crystal & theory & coefficient of the T-linear term in the electronic heat capacity [mJ/(mol K²)] \\
\hline
CsCl-type VRu & PBEsol+DMFT & 10.092 \\